DFT results

r²SCAN run on B2 YZn (Pm-3m) finished: mean Bader charge (Y) = 1.49 e, mean Bader charge (Zn) = -1.49 e
r²SCAN run on RuMoNb (P4/nmm, tetragonal) finished: electrons per atom (filled shells, Nb 4d) = 4.0, band centre from the Fermi level (filled shells, Nb 4d) = -3.01 eV, electrons per atom (filled shells, Mo 4d) = 5.2, band centre from the Fermi level (filled shells, Mo 4d) = -2.64 eV, electrons per atom (filled shells, Ru 4d) = 7.3, band centre from the Fermi level (filled shells, Ru 4d) = -2.87 eV
r²SCAN run on cadmium metastannate (Cmcm, orthorhombic), on the lattice of SrSnO3 finished: lowest optical phonon at the zone centre (negative if imaginary) = 19.66 cm⁻¹
GGA-PBEsol run on GaNiW6 (Pm-3, cubic) finished: volume = 14.8 Å³/atom
r²SCAN run on RhCa3 (P63/m, hexagonal) finished: formation energy = -0.28 eV/atom
r²SCAN run on Cr2RhC (R3m) finished: net magnetic moment = 0.00 μB/atom
r²SCAN run on HfTaC2 (R-3m) finished: density = 13.58 g/cm³, energy above competing phases = -15 meV/atom, cohesive energy = 8.32 eV/atom, states at Fermi level = 0.27 per eV per atom; vs measured: Ta0.5Hf0.5C (alloy, rock salt, Fm-3m): density = 13.6 g/cm³ (X-ray diffraction)
r²SCAN run on NiCuAsS2 (Cmc21, orthorhombic) finished: mean interband ε2 from 800 to 2500 nm = 27
r²SCAN+rVV10 with HSE06 band edges run on P63mc AlN(10-10) on Fm-3m SrS(100) finished: valence offset (film less substrate) = -0.411 eV, conduction offset (film less substrate) = 1.82 eV
r²SCAN run on InCu2BSe4 (I-4, tetragonal) finished: electron Frohlich coupling = 0.180, electron polaron binding = 4.8 meV, electron polaron mass = 0.12 m_e, hole Frohlich coupling = 0.521, hole polaron binding = 14 meV, hole polaron mass = 1.0 m_e
r²SCAN run on Cs3EuAs2O8 (P21/m, monoclinic) finished: net magnetic moment = 0.43 μB/atom
r²SCAN+U run on FeNaRb2O3 (Cmme, orthorhombic) finished: electron density of states mass = 0.94 m_e, effective density of conduction states at 300 K = 2.3e+19 per cm³, distance to the next conduction band of its spin = 0.08 eV, hole mass = 28 m_e, hole density of states mass = 19 m_e, effective density of valence states at 300 K = 2e+21 per cm³
r²SCAN run on Rb3(B12H12)Br (R-3m) finished: nearest neighbours (B–H) = 1.19 Å, nearest neighbours (Rb–H) = 2.97 Å, nearest neighbours (H–Br) = 3.32 Å
EAM (force field) run on Au3Pt (C2/m, monoclinic), +2.4% biaxial strain in the (001) plane, other dimensions held finished: lowest optical phonon at the zone centre (negative if imaginary) = 36.53 cm⁻¹
r²SCAN+rVV10 run on Ag3LiSi2O6 (Pca21, orthorhombic) finished: volume = 12.3 Å³/atom
r²SCAN run on Sc2Ru6BC (Fm-3m) finished: shear modulus = 123 GPa, Young's modulus = 315 GPa, Poisson ratio = 0.28, density = 8.80 g/cm³, hydrostatic bulk modulus = 236 GPa, universal anisotropy index = 0.33